Computed values

Compound & Symmetry & Functional & Calculated band gap [eV] \\
\hline
barium niobium oxide Ba2Nb2O7 & C2/m & HSE06 & 5.85 \\